Simulation summary

With r²SCAN, we obtain for thortveitite-type Cd2As2O7 (C2/m) a unit-cell volume of 302.9 Å³, a number of formula units Z of 2 and a volume per atom of 13.77 Å³.

With MACE-MPA-0 (machine-learned potential), we obtain for SnHg3Se3Te (Amm2) a unit-cell volume of 423.9 Å³ and a number of atoms in the cell of 16.

Calculations on Zr2HfNbO8 (I-42m) with SevenNet-0 (machine-learned potential) yield a unit-cell volume of 275.7 Å³, a number of atoms in the cell of 24 and a volume per atom of 11.49 Å³.

With r²SCAN, we obtain for Ga2MgGeO6 (P2/c) a unit-cell volume (Z = 4) of 426.0 Å³.

Calculations on IO2F (Cc) with SCAN+rVV10 yield a unit-cell volume (Z = 4) of 239.1 Å³.

Calculations on the neodymium zinc telluride Nd2Zn2Te (R-3m) with r²SCAN yield a unit-cell volume (hexagonal axes, Z = 3) of 391.9 Å³.

Calculations on MnP-type WP (Pnma) with r²SCAN yield a unit-cell volume (Z = 4) of 116.2 Å³.

Calculations on intermetallic Hf2IrCu (Fm-3m) with PBEsol yield a unit-cell volume of 268.9 Å³ and a number of atoms in the cell of 16.

With PET-OMat-S (machine-learned potential), we obtain for Nb4Mo2Si3Ge (Amm2) a unit-cell volume (20 atoms) of 315.9 Å³.

With PBE, we obtain for TiMoAl4 (F222) a unit-cell volume of 384.8 Å³ and a number of atoms in the cell of 24.

Calculations on intermetallic LaMg7Zn5 (Imm2) with r²SCAN yield a unit-cell volume (Z = 2) of 508.0 Å³.

Calculations on the ruthenium palladium silicide Ru2PdSi2 (P4/mbm) with r2SCAN+rVV10 yield a unit-cell volume (10 atoms) of 131.9 Å³.